- Ba5PdI4 in C2/m: r2SCAN+rVV10 formation energy relative to the convex hull 8 meV atom⁻¹, cohesive energy per atom 3.52 eV/atom, total density of states (TDOS) at EF 0.37 per eV per atom, bare linear specific-heat coefficient γb 8.8 mJ/(mol K²), density 5.18 g/cm3, SOC-corrected formation energy -1.371 eV/atom
- V5Co8 in R-3m: DFT (r2SCAN) formation energy relative to the convex hull 120 meV atom⁻¹, cohesive energy per atom 4.71 eV/atom, total density of states (TDOS) at EF 0.75 per eV per atom, bare linear specific-heat coefficient γb 23.1 mJ/(mol K²), density 7.79 g/cm3
- YSc2In3Te6 in C2/m: r2SCAN+rVV10 formation energy relative to the convex hull 25 meV atom⁻¹, cohesive energy per atom 4.01 eV/atom, total density of states (TDOS) at EF 0.09 per eV per atom, bare linear specific-heat coefficient γb 2.4 mJ/(mol K²), density 5.73 g/cm3, SOC-corrected formation energy -1.026 eV/atom
- ErAuAl in Pnma: DFT (r2SCAN) (remark: 4f levels left out) formation energy relative to the convex hull 0.0 meV atom⁻¹, total density of states (TDOS) at EF 0.48 per eV per atom, bare linear specific-heat coefficient γb 3.42 mJ/(mol K²), density 10.73 g/cm3, SOC-corrected formation energy -0.894 eV/atom
- Sc4Pd3Zn2 in C2/m: DFT (r2SCAN) formation energy relative to the convex hull 93 meV atom⁻¹, cohesive energy per atom 4.14 eV/atom, total density of states (TDOS) at EF 0.56 per eV per atom, bare linear specific-heat coefficient γb 11.97 mJ/(mol K²), density 6.51 g/cm3
- Sr2Ir3PtSn4 in P-4m2: DFT (r2SCAN) formation energy relative to the convex hull 30 meV atom⁻¹, cohesive energy per atom 4.95 eV/atom, total density of states (TDOS) at EF 0.67 per eV per atom, bare linear specific-heat coefficient γb 15.7 mJ/(mol K²), density 10.5 g/cm3, SOC-corrected formation energy -0.557 eV/atom
- Mg6Au2Al in Immm: DFT (r2SCAN) formation energy relative to the convex hull 67 meV atom⁻¹, cohesive energy per atom 2.62 eV/atom, total density of states (TDOS) at EF 0.30 per eV per atom, bare linear specific-heat coefficient γb 6.39 mJ/(mol K²), density 5.07 g/cm3, SOC-corrected formation energy -0.334 eV/atom
- Sr2PdInO6 in P21/c: DFT (r2SCAN) formation energy relative to the convex hull 64 meV atom⁻¹, cohesive energy per atom 4.57 eV/atom, total density of states (TDOS) at EF 0.54 per eV per atom, bare linear specific-heat coefficient γb 12.8 mJ/(mol K²), density 6.24 g/cm3
- Y6Zn23 in Fm-3m: DFT (r2SCAN) formation energy relative to the convex hull 19 meV atom⁻¹, cohesive energy per atom 2.38 eV/atom, total density of states (TDOS) at EF 0.31 per eV per atom, bare linear specific-heat coefficient γb 21.2 mJ/(mol K²), density 6.82 g/cm3
- Ca4PdAgAu2 in R-3m: DFT (r2SCAN) formation energy relative to the convex hull 38 meV atom⁻¹, cohesive energy per atom 3.42 eV/atom, total density of states (TDOS) at EF 0.69 per eV per atom, bare linear specific-heat coefficient γb 13.04 mJ/(mol K²), density 6.85 g/cm3, SOC-corrected formation energy -0.648 eV/atom
- Ca2LaZn2 in Cmcm: DFT (r2SCAN) formation energy relative to the convex hull 68 meV atom⁻¹, cohesive energy per atom 2.40 eV/atom, total density of states (TDOS) at EF 0.61 per eV per atom, bare linear specific-heat coefficient γb 7.25 mJ/(mol K²), density 4.07 g/cm3
- Y2Cu4AlSi3 in P-4m2: DFT (r2SCAN) formation energy relative to the convex hull 10 meV atom⁻¹, cohesive energy per atom 4.74 eV/atom, total density of states (TDOS) at EF 0.29 per eV per atom, bare linear specific-heat coefficient γb 6.8 mJ/(mol K²), density 5.70 g/cm3
- Co3O5F in Pmn21: r2SCAN+U formation energy relative to the convex hull 170 meV atom⁻¹, total density of states (TDOS) at EF 0.20 per eV per atom, bare linear specific-heat coefficient γb 4.32 mJ/(mol K²), density 5.81 g/cm3
- Ti3Ir2Sn3 in P-62m: DFT (r2SCAN) formation energy relative to the convex hull 79 meV atom⁻¹, cohesive energy per atom 5.32 eV/atom, total density of states (TDOS) at EF 0.57 per eV per atom, bare linear specific-heat coefficient γb 10.80 mJ/(mol K²), density 10.29 g/cm3, SOC-corrected formation energy -0.551 eV/atom
- V3Rh2Ir in Cmmm: DFT (r2SCAN) formation energy relative to the convex hull 40 meV atom⁻¹, cohesive energy per atom 5.80 eV/atom, total density of states (TDOS) at EF 0.85 per eV per atom, bare linear specific-heat coefficient γb 12.06 mJ/(mol K²), density 11.2 g/cm3, SOC-corrected formation energy -0.465 eV/atom
- CaFe6Ga6 in Immm: DFT (r2SCAN) formation energy relative to the convex hull 43 meV atom⁻¹, cohesive energy per atom 3.82 eV/atom, total density of states (TDOS) at EF 0.54 per eV per atom, bare linear specific-heat coefficient γb 16.4 mJ/(mol K²), density 7.03 g/cm3